First-principles data

DFT-PBE predicts that phi-AgIn2 has a unit cell volume of 282.8 Å³ and a number of atoms in the cell of 12.